{"compound": "SnU", "space_group": "#166", "system": "+0.8% uniaxial strain along [0001]", "method": "PBEsol", "average strain perpendicular to the loading direction [%]": -0.137}